rhombohedral Cd4SeS3 (R3m), interstitial sulfur (S_i), in the growth that favours it most by r2SCAN+rVV10 with HSE06 band edges => formation energy for EF in the middle of the band gap 1.56 eV
tetragonal CuMg2AlSe4 (I-42m), aluminum-site beryllium (Be_Al), in the growth that favours it most by r2SCAN with HSE06 band edges => formation energy for EF in the middle of the band gap 0.33 eV
MgAl2O4 spinel (Fd-3m), Mg vacancy, in the growth that favours it most by r2SCAN with HSE06 band edges => formation energy for EF in the middle of the band gap 1.82 eV
tetragonal Mg2ZnN2 (I4/mmm), hydrogen in an interstitial position (H_i), in the growth that favours it most by r2SCAN with HSE06 band edges => formation energy for EF in the middle of the band gap 0.56 eV
orthorhombic C13H11ClCuN3 (Cmc21), chlorine-site selenium (Se_Cl), in equilibrium with the phases into which the crystal would decompose by r2SCAN+rVV10 with HSE06 band edges (remark: further charges may be stable) => formation energy for EF in the middle of the band gap 0.01 eV
2H-MoTe2 (P63/mmc), interstitial Mo, in the growth that favours it most by r2SCAN+rVV10 with HSE06 band edges => formation energy for EF in the middle of the band gap 2.88 eV
Sb2S3 (P-1), Sb on S's site, site 2i at 0.28 0.43 0.61, in the growth that favours it most by r2SCAN+rVV10 with HSE06 band edges => formation energy for EF in the middle of the band gap 1.08 eV
tetragonal SrZnPF (P4/nmm), phosphorus-site oxygen (O_P), in the growth that favours it most by r2SCAN with HSE06 band edges (remark: further charges may be stable) => formation energy for EF in the middle of the band gap 2.00 eV
K2Ag4S3 (C2/m), Sr on Ag's site, site 4i at 0.48 0 0.87, in the growth that favours it most by r2SCAN with HSE06 band edges => formation energy for EF in the middle of the band gap 1.46 eV
tetragonal NaPrO2 (I41/amd), praseodymium antisite on the sodium site (Pr_Na), in the growth that favours it most by r2SCAN with HSE06 band edges (remark: further charges may be stable) => formation energy for EF in the middle of the band gap -1.12 eV
tetragonal YZnAsO (P4/nmm), hydrogen in an interstitial position (H_i), in the growth that favours it most by r2SCAN with HSE06 band edges => formation energy for EF in the middle of the band gap 1.79 eV
arsenopyrite-type rhodium diphosphide, phosphorus vacancy (V_P), site 4e at 0.34 0.62 0.13, in the growth that favours it most by r2SCAN with HSE06 band edges (remark: further charges may be stable) => formation energy for EF in the middle of the band gap 2.50 eV
kappa-aluminum oxide, aluminum-site beryllium (Be_Al), site 4a at 0.18 0.35 0.2, in the growth that favours it most by r2SCAN with HSE06 band edges (remark: further charges may be stable) => formation energy for EF in the middle of the band gap -0.14 eV
zinc-blende gallium(III) arsenide, arsenic-site chlorine (Cl_As), in the growth that favours it most by r2SCAN with HSE06 band edges (remark: further charges may be stable) => formation energy for EF in the middle of the band gap 1.83 eV
cubic Ga4Sb3As (P-43m), arsenic antisite on the antimony site (As_Sb), in the growth that favours it most by r2SCAN+rVV10 with HSE06 band edges => formation energy for EF in the middle of the band gap 0.01 eV
O3-NaRhO2 (R-3m), hydrogen in an interstitial position (H_i), in the growth that favours it most by r2SCAN with HSE06 band edges => formation energy for EF in the middle of the band gap 2.14 eV